DFT results

Calculations on the lithium plutonium oxide LiPuO$_{2}$ (P2$_{1}$/c, #14) with DFT (r2SCAN) yield a net moment of 1.25 μB per atom.

With DFT (r2SCAN), we obtain for Li$_{4}$O$_{6}$ (Cc, #9) a log moment slope with log volume of 0.03 and a hydrostatic bulk modulus of 52.9 GPa.